Simulation summary

DFT (r2SCAN) run on Sb3O4Cl [P2/c] finished: formation energy per atom = -1.37 eV per atom
DFT (r2SCAN) run on Ca4PtO6 [R-3c] finished: formation energy per atom = -2.58 eV per atom